Calculated properties

According to PBEsol+DMFT at 600 K with a fixed double counting and no 4f levels on trivalent Ce, BaCeAu4Ge4 in P4mm has a proportion of states on the magnetic ions at the poorer edge of the DMFT band gap, defined as 0 if the gap is absent or set by a broad band of 0.00 %. According to r2SCAN+DMFT at 600 K with a fixed double counting, Co$_2$PdZn$_2$ in P4/nmm has a proportion of states on the magnetic ions at the poorer edge of the DMFT band gap, defined as 0 if the gap is absent or set by a broad band of 0.00 %. According to r2SCAN+DMFT at 600 K with a fixed double counting, B20 manganese silicide in P2$_1$3 has a proportion of states on the magnetic ions at the poorer edge of the DMFT band gap, defined as 0 if the gap is absent or set by a broad band of 0.00 %. At the PBEsol+DMFT at 600 K with a fixed double counting level, Mn$_2$Ni in I4/mmm shows a proportion of states on the magnetic ions at the poorer edge of the DMFT band gap, defined as 0 if the gap is absent or set by a broad band of 0.00 %. According to r2SCAN+DMFT at 600 K with a fixed double counting, Fe$_5$Ga$_2$B$_2$ in Cmce has a proportion of states on the magnetic ions at the poorer edge of the DMFT band gap, defined as 0 if the gap is absent or set by a broad band of 0.00 %. According to PBEsol+DMFT at 600 K with a fixed double counting, YFeCo$_3$B in P6/mmm has a proportion of states on the magnetic ions at the poorer edge of the DMFT band gap, defined as 0 if the gap is absent or set by a broad band of 0.00 %. According to PBEsol+DMFT at 600 K with a fixed double counting, Ti3V2Si3 in P63/mcm has a proportion of states on the magnetic ions at the poorer edge of the DMFT band gap, defined as 0 if the gap is absent or set by a broad band of 0.00 %. According to PBEsol+DMFT at 600 K with a fixed double counting, Fe$_8$Co$_2$Cu in C2/m (double counting: fixed, bands: pbesol, kelvin: 600) has a proportion of states on the magnetic ions at the poorer edge of the DMFT band gap, defined as 0 if the gap is absent or set by a broad band of 0.00 % and an average long-lived magnetic moment of the Fe atoms from DMFT of 2.03 Bohr magnetons.